Q: What does r²SCAN+rVV10 give for TiV5Cr2 (space group I4/mmm)?
A: The unit cell volume (16 atoms) is 207.8 Å³.

Task: estimate the MACE-MPA-0 (machine-learned potential) result for CuNi3In2 (space group P-6m2).
Answer: conventional cell volume (Z = 1) 97.71 Å³